Simulation summary

Task: estimate the EAM (force field) result for Pt3Pd3Fe2 (Fmm2).
Answer: unit cell volume 441.4 Å³, number of formula units Z 4 and volume per atom 13.79 Å³

Task: estimate the r2SCAN result for CuLi5O4 (P-1).
Answer: conventional cell volume (10 atoms) 87.94 Å³

Q: What does HSE06 give for Co4Fe (R-3m)?
A: The unit-cell volume (hexagonal axes) is 178.9 Å³ and the number of formula units Z is 3.

Task: estimate the r2SCAN+rVV10 result for C13H13F2NO5 (P-1).
Answer: cell volume 602.5 Å³, number of formula units Z 2 and volume per atom 8.860 Å³

Task: estimate the rev-vdW-DF2 result for SnHfS2Te2 (P-3m1).
Answer: volume of the unit cell 156.4 Å³ and number of atoms in the cell 6

Task: estimate the r2SCAN result for Sc2SbSe (Pnma).
Answer: cell volume V (16 atoms) 374.3 Å³ and volume per atom 23.39 Å³

Task: estimate the r2SCAN+rVV10 result for Na5WSbSe8 (P-4).
Answer: unit cell volume 403.2 Å³ and number of formula units Z 1

Task: estimate the r2SCAN+U result for BaFe2P2O7F2 (Pmmn).
Answer: cell volume (Z = 2) 374.9 Å³ and volume per atom 13.39 Å³

Q: What does PBE give for WC-type MoP?
A: The volume of the unit cell is 29.03 Å³ and the number of atoms in the cell is 2.

Task: estimate the PET-OMat-S (machine-learned potential) result for Co2ZrHf3 (Pmc21).
Answer: cell volume (12 atoms) 219.8 Å³

Task: estimate the r2SCAN+rVV10 result for Bi2O2S (Pnnm).
Answer: unit cell volume (10 atoms) 176.1 Å³

Task: estimate the HISS result for Cu3TlSeS (C2/m).
Answer: cell volume 468.4 Å³ and number of formula units Z 4